DFT results

Within r2SCAN with HSE06 band edges, B on O's site in monoclinic ZrO2 (space group P21/c) (site 4e at 0.43 0.17 0.66) (remark: further charges may be stable) is found to have a (-1/-3) transition level below the conduction band of 0.64 eV.